DD-r²SCANH with spin-orbit coupling run on Sb3AsS6 in Pmc2_1 finished: calculated band gap = 1.4 eV
r2SCAN meta-GGA run on Y3Ge2Si2 in C2/m finished: calculated band gap = 0.0 eV
evGW@r²SCAN run on SnPt4Zr4GeSi2 in Pm, -2.4% uniaxial strain along [001] finished: calculated band gap = 1.4 eV
r2SCAN meta-GGA run on Rh3PtGa intermetallic in C2/c finished: calculated band gap = 0.0 eV